Calculations on Ta3AlC2 MAX phase (+0.5% uniaxial strain along [0001]) with r²SCAN yield a mean strain normal to the load axis of -0.114 %.

With r2SCAN+D3(BJ), we obtain for trigonal ordered Ga0.5Al0.5Te0.125Se0.875 (P3m1) (+2% uniaxial strain along [11-20]) a mean strain normal to the load axis of -0.471 %.

Calculations on trigonal Ba3Au2Zn2As4 (P-3m1) (+1.5% uniaxial strain along [1-100]) with r²SCAN yield a mean strain normal to the load axis of -0.403 %.

With HSE, we obtain for Ge3Si11 (R3m) (+0.8% uniaxial strain along [1-100]) a mean strain normal to the load axis of -0.157 %.

Calculations on 6R-tantalum(IV) selenide (-1% uniaxial strain along [11-20]) with r2SCAN+D3(BJ) yield a mean strain normal to the load axis of 0.202 %.

Calculations on trigonal Mo3Co2NiSi3 (P3m1) (-2% uniaxial strain along [1-100]) with r²SCAN yield a mean strain normal to the load axis of 0.826 %.

Calculations on tetragonal UGeSe (I4/mmm) (+1% uniaxial strain along [001]) with GGA-PBEsol yield a mean strain normal to the load axis of -0.176 %.

Calculations on trigonal In5AlP5Sb (P3m1) (-1% uniaxial strain along [1-100]) with r²SCAN yield a mean strain normal to the load axis of 0.297 %.

Calculations on hexagonal molybdenum mononitride (P6_3/mmc) (+0.75% uniaxial strain along [0001]) with r²SCAN yield a mean strain normal to the load axis of -0.183 %.

With r²SCAN, we obtain for rhombohedral ZnInF6 (R-3) (+2.4% uniaxial strain along [0001]) a mean strain normal to the load axis of -1.471 %.

With r²SCAN, we obtain for rhombohedral In6WO12 (R-3) (-1.2% uniaxial strain along [0001]) a mean strain normal to the load axis of 0.406 %.

With r²SCAN, we obtain for RbMgAgTe2 (I-4m2) (-1% uniaxial strain along [001]) a mean strain normal to the load axis of 0.206 %.